Computed values

* monoclinic FeMoO4 (space group P2/c): r²SCAN+U total spin moment 0.00 μB per formula unit
* TlAlSi2S6 (space group I4/mcm): r²SCAN+rVV10 total magnetic moment 0.00 μB per formula unit
* tetragonal SbSe8V4 (space group I-4m2): r2SCAN meta-GGA magnetic moment 7.84 μB/formula unit
* cubic Se8Tb7 (space group Fm-3m): r2SCAN meta-GGA (remark: 4f moments left out) net magnetic moment 0.00 μB per formula unit
* tetragonal Al4AuCsGa2 (space group P4/mmm): r²SCAN+rVV10 net magnetisation 0.00 μB per formula unit
* rhombohedral AuCrSe2 (space group R3m): r2SCAN meta-GGA magnetic moment 0.00 μB/formula unit
* eta-Al2NNiTi3: r2SCAN meta-GGA total spin moment per formula unit 0.00 μB
* Cd2InTaO6 (space group P21/c): HSE06 hybrid DFT magnetic moment 0.00 μB per formula unit